Ba2PbZr3O9 (C2) / DFT (r2SCAN) / unit cell volume (Z = 2) 445.0 Å³ / volume per atom 14.83 Å³
triclinic NSe2O (P-1, #2) / HSE06+D3(BJ) / volume of the conventional unit cell (Z = 4) 303.6 Å³
trigonal Li2PbF6 (lithium hexafluoroplumbate(IV)) (P-31m, #162) / DFT (PBEsol) / cell volume V (Z = 1) 102.5 Å³
Ba2Pd6GeTe (C2/m) / DFT (r2SCAN) / unit cell volume 460.0 Å³ / number of formula units Z 2 / volume per atom 23.00 Å³
monoclinic LiAlO2 (lithium aluminium oxide) (P2/m, #10) / DFT (r2SCAN) / cell volume 93.48 Å³ / number of atoms in the cell 12
orthorhombic CaMg28CoCr2O32 (Fmm2, #42) / hybrid DFT (HSE06) / conventional cell volume 2429 Å³ / number of atoms in the cell 256 / volume per atom 9.490 Å³
cubic BaIrAs (P213, #198) / DFT (r2SCAN) / cell volume (Z = 4) 300.4 Å³ / volume per atom 25.03 Å³
orthorhombic HfNAt (Pmmn, #59) / vdW-DF2 / unit cell volume (6 atoms) 163.3 Å³
MoSeTe (P-3m1) / PBE+D3(BJ) / conventional cell volume (Z = 2) 131.3 Å³
Yb2Zr4Nb4C9 (R-3m) / DFT (r2SCAN) / unit cell volume (hexagonal axes) 758.1 Å³ / number of atoms in the cell 57
CdHgTe2 (P-4m2) / rSCAN / volume of the unit cell 141.4 Å³ / number of formula units Z 1 / volume per atom 35.36 Å³
Mn2RhAu (P4/nmm) / DFT (r2SCAN) / conventional cell volume 121.2 Å³ / number of atoms in the cell 8
orthorhombic NaAcPb2S4 (F222, #22) / hybrid DFT (HSE06) / unit cell volume (32 atoms) 853.3 Å³
rhombohedral FePd (iron palladium) (R-3m, #166) / DFT (PBE) / volume of the unit cell (hexagonal axes, Z = 3) 83.47 Å³ / volume per atom 13.91 Å³
hexagonal WPb2 (P6422, #181) / DFT (r2SCAN) / unit cell volume 199.0 Å³ / number of formula units Z 3
tetragonal V5WFe4 (P4/mmm, #123) / DFT (PBEsol) / volume of the unit cell (Z = 1) 120.4 Å³
orthorhombic La3Pd4Cu4 (Immm, #71) / hybrid DFT (HSE06) / cell volume 437.0 Å³ / number of atoms in the cell 22
trigonal NaInPaBr6 (P-31c, #163) / r²SCAN+rVV10 / cell volume (18 atoms) 643.1 Å³
monoclinic Ti4TaW3C4 (Cm, #8) / PET-MAD-S 1.6 (machine-learned potential) / unit cell volume (Z = 2) 305.0 Å³
monoclinic Cu2InGaSe3S (Cm, #8) / DFT (r2SCAN) / conventional cell volume 356.1 Å³ / number of formula units Z 2 / volume per atom 22.26 Å³
cubic PtCuAl2 (Fm-3m, #225) / r²SCAN+rVV10 / volume of the conventional unit cell (Z = 4) 217.5 Å³ / volume per atom 13.60 Å³
Cu3PS4 (I-42m) / hybrid DFT (HSE06) / volume of the conventional unit cell (Z = 2) 281.6 Å³ / volume per atom 17.60 Å³
h-magnesium monoxide (P63/mmc, #194) / DFT (PBE) / cell volume V (Z = 2) 45.32 Å³
orthorhombic CsCaInS3 (Cmcm, #63) / optB88-vdW / unit cell volume 713.0 Å³ / number of atoms in the cell 24 / volume per atom 29.71 Å³